DFT results

YGaS3 (Ama2, orthorhombic) by r²SCAN+rVV10 -> energy above the ground-state hull 63 meV per atom, crystal binding energy relative to isolated atoms 4.89 eV atom⁻¹, mass density 3.34 g/cc
Sm2EuBeO5 (P2_1/c, monoclinic) by DFT-r2SCAN (remark: 4f levels left out) -> energy above the ground-state hull 0.0 meV per atom, mass density 8.16 g/cc, net magnetisation (Sm-4f moments not included) 7 μB per formula unit
K3LiNp2Se6 (C2/m) by r²SCAN+rVV10 -> energy above the ground-state hull 2 meV per atom, crystal binding energy relative to isolated atoms 4.15 eV atom⁻¹, mass density 5.20 g/cc, heat of formation with spin-orbit effects included -1.606 eV atom⁻¹
Rb2Pt3US6 (Fmmm, orthorhombic) by DFT-r2SCAN -> energy above the ground-state hull 0.0 meV per atom, crystal binding energy relative to isolated atoms 4.64 eV atom⁻¹, mass density 6.46 g/cc, heat of formation with spin-orbit effects included -1.147 eV atom⁻¹